First-principles data

Within PBEsol, AlO$_6$Pb$_2$Ta in Fm-3m, cubic is found to have a volume of the unit cell (40 atoms) of 480.1 Å³.

Within PBEsol, HfNiGeSi in Pmn21 is found to have a volume of the unit cell (Z = 2) of 118.0 Å³.